Calculated properties

SevenNet-l3i5 (machine-learned potential) run on Cu2Te in Cmcm finished: unit cell volume (Z = 4) = 255.0 Å³
DFT (PBEsol) run on Mg₆Pd₂Zn in P3̄m1 finished: unit cell volume = 158.4 Å³, number of formula units Z = 1, volume per atom = 17.60 Å³
r²SCAN+rVV10 run on KBaCdPTe in Cmc2₁ finished: unit cell volume (20 atoms) = 678.6 Å³
PET-OMat-S (machine-learned potential) run on RuCoPdNi in Pmmm finished: unit cell volume = 51.33 Å³, number of formula units Z = 1, volume per atom = 12.83 Å³
r²SCAN+rVV10 run on SrBi₂Mo₄O₁₆ in C2/c finished: unit cell volume (92 atoms) = 1249 Å³
DFT (PBEsol) run on NaLuSe₂ in R3̄m finished: unit cell volume (hexagonal axes, Z = 3) = 287.7 Å³, volume per atom = 23.98 Å³
MACE-MPA-0 (machine-learned potential) run on Rh₂NiGe in Fm3̄m finished: unit cell volume = 211.6 Å³, number of formula units Z = 4
r²SCAN+rVV10 run on VMnIrRh in Pmmm (remark: doubtful) finished: unit cell volume = 53.68 Å³, number of atoms in the cell = 4
r2SCAN meta-GGA run on Mg₂Zn₅Se₂Te₅ in R3m finished: unit cell volume (hexagonal axes, 42 atoms) = 1180 Å³
r²SCAN+D3(BJ)-ATM+SOC run on Mg₄PdCu in I422 finished: unit cell volume = 215.8 Å³, number of atoms in the cell = 12
ADP (force field) run on alpha-elemental chromium finished: unit cell volume = 23.89 Å³, number of atoms in the cell = 2
r2SCAN meta-GGA run on Ce₂Co₂Zn in Cmce finished: unit cell volume = 367.4 Å³, number of atoms in the cell = 20, volume per atom = 18.37 Å³
r2SCAN meta-GGA run on YTiRh₂ in P4/mmm finished: unit cell volume (4 atoms) = 68.97 Å³
r2SCAN meta-GGA run on La₂Sb in P4/nmm finished: unit cell volume (Z = 2) = 201.0 Å³
SevenNet-0 (machine-learned potential) run on Ba₂ScNbO₆ in Pmm2 finished: unit cell volume (Z = 1) = 146.8 Å³
DFT-LDA run on UIr₂Si₂ in P4/nmm (remark: not the ground state) finished: unit cell volume = 159.9 Å³, number of formula units Z = 2